{"compound": "C20H12Cd3N2O12", "space_group": "P-1, #2", "method": "r²SCAN+rVV10", "NN N–H separation [angstrom]": 1.02, "NN H–C separation [angstrom]": 1.08, "NN C–O separation [angstrom]": 1.26, "C–C nearest-neighbor distance [angstrom]": 1.39, "NN Cd–O separation [angstrom]": 2.25}
{"compound": "C9H20Cl2N2O5Pt", "space_group": "P-1", "method": "r²SCAN+rVV10", "NN H–Cl separation [angstrom]": 2.31, "NN Pt–Cl separation [angstrom]": 2.32}
{"compound": "LaRh2AsP", "space_group": "P4/nmm", "method": "r2SCAN", "NN Rh–P separation [angstrom]": 2.36, "NN Rh–As separation [angstrom]": 2.48, "NN La–Rh separation [angstrom]": 3.24}
{"compound": "PtGaSb", "space_group": "F-43m, #216", "method": "r2SCAN", "NN Pt–Ga separation [angstrom]": 2.71, "NN Pt–Sb separation [angstrom]": 2.71}
{"compound": "Tb2Ir3Ge5", "space_group": "Ibam, #72", "method": "r2SCAN", "NN Ir–Ge separation [angstrom]": 2.37, "NN Tb–Ge separation [angstrom]": 2.96}
{"compound": "Ba8CaB6N12", "space_group": "Pm-3m, #221", "method": "r2SCAN", "NN B–N separation [angstrom]": 1.34, "NN Ca–N separation [angstrom]": 2.60, "NN Ba–N separation [angstrom]": 2.77}
{"compound": "Ba3Au4", "space_group": "R-3, #148", "method": "r2SCAN", "Au–Au nearest-neighbor distance [angstrom]": 3.13, "NN Ba–Au separation [angstrom]": 3.21}
{"compound": "Sr3Se2I2", "space_group": "C2/m, #12", "method": "r²SCAN+rVV10", "NN Sr–Se separation [angstrom]": 3.04, "NN Sr–I separation [angstrom]": 3.35}
{"compound": "Ca2PbHfO6", "space_group": "P2_1/c, #14", "method": "r2SCAN", "NN Hf–O separation [angstrom]": 2.07, "NN Pb–O separation [angstrom]": 2.16, "NN Ca–O separation [angstrom]": 2.32}
{"compound": "Y2Cu3Zn5", "space_group": "P-4m2, #115", "method": "r2SCAN", "NN Cu–Zn separation [angstrom]": 2.39, "Cu–Cu nearest-neighbor distance [angstrom]": 2.44, "Zn–Zn nearest-neighbor distance [angstrom]": 2.52, "NN Y–Cu separation [angstrom]": 3.03}
{"compound": "SrLaMgRuO6", "space_group": "Pc, #7", "method": "r2SCAN", "NN Ru–O separation [angstrom]": 1.94, "NN Mg–O separation [angstrom]": 2.05, "NN La–O separation [angstrom]": 2.43, "NN Sr–O separation [angstrom]": 2.50}
{"compound": "HfNiZnAl", "space_group": "F-43m, #216", "method": "r2SCAN", "NN Hf–Ni separation [angstrom]": 2.67, "NN Ni–Al separation [angstrom]": 2.67, "NN Zn–Al separation [angstrom]": 2.67}
{"compound": "Y4ZrPd15", "space_group": "P4/mmm, #123", "method": "r2SCAN", "Pd–Pd nearest-neighbor distance [angstrom]": 2.80, "NN Zr–Pd separation [angstrom]": 2.80, "NN Y–Pd separation [angstrom]": 2.87}
{"compound": "Sr3CaMg4", "space_group": "P4/mmm, #123", "method": "r2SCAN", "NN Ca–Mg separation [angstrom]": 3.45, "NN Sr–Mg separation [angstrom]": 3.62}
{"compound": "Fe2Rh", "space_group": "P4/mmm, #123", "method": "r2SCAN", "Fe–Fe nearest-neighbor distance [angstrom]": 2.50, "NN Fe–Rh separation [angstrom]": 2.57}
{"compound": "La2YCu9", "space_group": "R-3m, #166", "method": "r2SCAN", "Cu–Cu nearest-neighbor distance [angstrom]": 2.46, "NN Y–Cu separation [angstrom]": 2.98, "NN La–Cu separation [angstrom]": 3.04}